First-principles data

Crystal & Symmetry & Functional & Computed band gap in one spin channel [eV] \\
\hline
cubic PbMn$_{7}$O$_{12}$ & - & hybrid DFT (HSE06) & 3.96 \\
Rb$_{2}$K$_{3}$O$_{3}$ & Cm, No. 8 & hybrid DFT (HSE06) & 1.64 \\
Ca3Ga3Sn2O12 & Ia-3d & hybrid DFT (HSE06) & 4.97 \\
Ba2Cu2FeO6 & R-3m & hybrid DFT (HSE06) & 3.80 \\
Ag$_{3}$PdF$_{8}$ & R-3m, No. 166 & hybrid DFT (HSE06) & 2.34 \\
Rb4KMg3F12 & Im-3m & hybrid DFT (HSE06) & 9.41 \\
CaAg$_{3}$F$_{12}$ & R-3c, No. 167 & hybrid DFT (HSE06) & 4.14 \\
Ag$_{7}$MgF$_{12}$ & R-3, No. 148 & hybrid DFT (HSE06) & 3.56 \\
Rb$_{3}$CaAs$_{2}$O$_{6}$ & P-3m1, No. 164 & hybrid DFT (HSE06) & 5.08 \\
Tl2MnCr3F12 & R-3m & hybrid DFT (HSE06) & 4.68 \\
Na$_{2}$HfReO$_{6}$ & I4/m, No. 87 & hybrid DFT (HSE06) & 2.88 \\
Ba$_{4}$ZnNb$_{3}$O$_{12}$ & Im-3m, No. 229 & hybrid DFT (HSE06) & 3.94 \\